Simulation summary

Formula & Symmetry & Functional & Result \\
\hline
C2Te2F6 & P21/c & r2SCAN+D4 & unit-cell volume (40 atoms) 748.8 Å³; volume per atom 18.72 Å³ \\
WCaS4 & I41/a & PBE0+SOC & unit-cell volume 590.6 Å³; number of atoms in the cell 24 \\
LuCaS2 & R-3m & DFT-r2SCAN & unit-cell volume (hexagonal axes, 12 atoms) 250.3 Å³; volume per atom 20.85 Å³ \\
ZnSe·2H2O & Pmn21 & r2SCAN+D4 & unit-cell volume 200.0 Å³; number of atoms in the cell 16 \\